Crystal, Symmetry, System, Theory, Remark, Result
MgHf2C, R-3m, -, DFT-PBEsol, -, formation energy -0.52 eV per atom
Au₄ZnAl intermetallic, "C2/c, monoclinic", -, DFT-r2SCAN, -, Au 5d PDOS at EF (states/eV/Au atom) 0.071; Zn 3d PDOS at EF (states/eV/Zn atom) 0.006; Al 3p PDOS at EF (states/eV/Al atom) 0.35
Rb2(O2)Br2, P-3m1, -, r2SCAN+rVV10, -, average volume of rubidium atoms by Bader partitioning 29.2 Å3; average volume of bromine atoms by Bader partitioning 45.9 Å3; average volume of oxygen atoms by Bader partitioning 16.8 Å3
YBiO3, R3c, Fe on Y's site, DFT-HSE06, further charges may be stable, (+2/+1) defect level above the top of the valence band 0.29 eV; (+2/+1) defect level below the bottom of the conduction band 4.01 eV; (+1/0) defect level above the top of the valence band 0.32 eV; (+1/0) defect level below the bottom of the conduction band 3.98 eV; (0/−1) defect level above the top of the valence band 2.67 eV; (0/−1) defect level below the bottom of the conduction band 1.63 eV
Er₆NiI₁₀ (erbium nickel iodide), "P1̄, triclinic", -, DFT-HSE06, 4f levels left out, theoretical E_gap 1.00 eV
Tl2BeGeTe4, I-42m, -, r2SCAN+rVV10 shifted to the HSE06 gap, -, ordinary index no at 589 nm (E ⊥ c) 3.81; refractive index for 589 nm light polarised parallel to the c-axis 4.89
Ti₅Cr intermetallic, "P4/mmm, tetragonal", -, DFT-HSE06, -, theoretical E_gap 0.00 eV
H1 K3 O8 Se2, "C2/c, monoclinic", -, DFT-r2SCAN, -, Vzz(H) -0.35 ×10²¹ V/m²; asymmetry parameter η of the H EFG tensor 0.50; H quadrupolar coupling constant CQ (absolute value) 0.024 MHz; max. NQR freq. (H) 0.021 MHz; Vzz(Se) 7.11 ×10²¹ V/m²; asymmetry parameter η of the Se EFG tensor 0.11
ordered PdBiTe₀.₇₅Se₀.₂₅, "R3, rhombohedral", -, SCAN, -, DOS within ~0.4 eV of EF 0.417 states/eV per atom
RbCuScSe₃ (rubidium copper scandium selenide), "Cmcm, orthorhombic", -, r2SCAN+rVV10, -, unscreened Drude plasma frequency ħω_p 2.05 eV; smallest eigenvalue of the unscreened plasma frequency tensor 0.74 eV; energy of the lowest plasmon mode 14.34 eV; solar absorptance αs (opaque) 71 %; fraction of daylight transmitted by a 10-nm-thick film 81 %; spectral width of the indefinite-permittivity range 0.66 eV
BaYPt2Ga2, P-3m1, -, DFT-r2SCAN, -, Im ε_inter at ħω = 0.5 eV 64; Im ε_inter at ħω = 0.75 eV 34; Im ε_inter at ħω = 1 eV 26; Im ε_inter at ħω = 1.25 eV 19; Im ε_inter at ħω = 1.5 eV 14; Im ε_inter at ħω = 2 eV 11
Br2 Cd1 O2 Pb1 Sr1, "Cm, monoclinic", -, DFT-r2SCAN, -, "u_rms(Sr) along a at 298 K 0.131 angstrom; Sr rms displacement from equilibrium along b, ⟨u_b²⟩^(1/2), at 298 K 0.099 angstrom; root-mean-square displacement of strontium along the c axis at 298 K 0.113 angstrom; u_rms(Pb) along a at 298 K 0.111 angstrom; Pb rms displacement from equilibrium along b, ⟨u_b²⟩^(1/2), at 298 K 0.106 angstrom; root-mean-square displacement of lead along the c axis at 298 K 0.103 angstrom"
half-Heusler HfPtGe, F-43m, at 5 GPa, DFT-r2SCAN, -, lowest zone-center optical phonon frequency (negative if imaginary) 181.9 1/cm; direction-averaged lattice contribution to the thermal conductivity at 300 K 21.84 W/(m K); orientation-averaged phonon thermal conductivity at 300 K for isotopically pure material 22.53 W/(m K)
C2 K1 O6 Y1, "C2/c, monoclinic", -, DFT-r2SCAN, -, D_calc 3.17 g/cc; decomposition energy ΔEd (compound minus competing phases) -46 meV atom⁻¹; cohesive energy 6.05 eV per atom
LaZr2Ir2, I4/mmm, "(100) surface, 6.8 Å film", DFT-r2SCAN, -, DOS within ~0.2 eV of EF 1.121 states/eV per atom
In2Ga2As3Sb, P3m1, at 1.5 GPa, GFN1-xTB (tight binding), -, lowest zone-center optical phonon frequency (negative if imaginary) -27.14 1/cm